Calculated properties

According to r2SCAN meta-GGA, Lu2MnSi4 in Amm2 has a mean atomic volume of 17.2 Å3/atom.
According to r2SCAN meta-GGA, BaSnBr2F2 in #99 has a crystal density of 5.34 g/cm³, an energy above the lowest-energy combination of other phases of 60 meV atom⁻¹ and a crystal binding energy relative to isolated atoms of 4.10 eV atom⁻¹.